First-principles data

DFT-PBEsol gives monoclinic LaNa$_{2}$SbTe$_{2}$S$_{2}$ in P2/m, No. 10 a unit cell volume (8 atoms) of 228.2 Å³.
DFT (LDA) predicts that rhombohedral Al$_{3}$BAs$_{4}$ in R3m, No. 160 has a conventional cell volume (hexagonal axes) of 485.7 Å³ and a number of formula units Z of 3.